DFT results

We ran r2SCAN+rVV10 on SnNi₂Y₂ (Immm) and found that its conventional cell volume (Z = 2) is 196.1 Å³.
When Pt₂Si (P6̄2m) is calculated with DFT-PBEsol, the conventional cell volume is 129.3 Å³ and the number of atoms in the cell is 9.
When Cu₂Mg₂Sc (P1̄) is calculated with HSE12s, the conventional cell volume (Z = 1) is 95.10 Å³.
We ran DFT-r2SCAN on In₂PSb (P4̄m2) and found that its conventional cell volume is 121.0 Å³ and its number of atoms in the cell is 4.
We ran DFT-PBEsol on stannite Cu2CdSiTe4 (I-42m) and found that its conventional cell volume (Z = 2) is 438.6 Å³.
When 2H-Ag is calculated with GFN1-xTB (tight binding), the conventional cell volume (2 atoms) is 37.86 Å³.
We ran PBE+D3(BJ) on PbSiAs2 (R3m) and found that its conventional cell volume (hexagonal axes) is 340.1 Å³ and its number of formula units Z is 3.
We ran TPSS on NbMgCaN₃ (C2) and found that its conventional cell volume is 339.5 Å³ and its number of atoms in the cell is 24.
We ran DFT-PBEsol on Mn₂CaBaO₆ (C222₁) and found that its conventional cell volume is 463.2 Å³, its number of formula units Z is 4 and its volume per atom is 11.58 Å³.
We ran MS0 on kesterite ZnCu₂GeS₄ and found that its conventional cell volume is 296.8 Å³, its number of formula units Z is 2 and its volume per atom is 18.55 Å³.
We ran DFT-r2SCAN on Co₄CeB₄ (P4₂/nmc) and found that its conventional cell volume is 177.7 Å³ and its number of formula units Z is 2.
When TiNbSb (Pnma) is calculated with HSEsol+SOC, the conventional cell volume is 222.2 Å³ and the number of formula units Z is 4.
We ran DFT-HSE06 on Cu₂PbSiSe₂Te₂ (C2) and found that its conventional cell volume (16 atoms) is 423.3 Å³.
We ran RPBE on BiTiScLaO₆ (Pm) and found that its conventional cell volume (10 atoms) is 151.4 Å³.
We ran r2SCANh on Zn₄Hg₃CdSe₈ (P3m1) and found that its conventional cell volume (16 atoms) is 412.8 Å³.
We ran WC on HfSnO₃ (R3m) and found that its conventional cell volume (hexagonal axes) is 213.8 Å³ and its number of atoms in the cell is 15.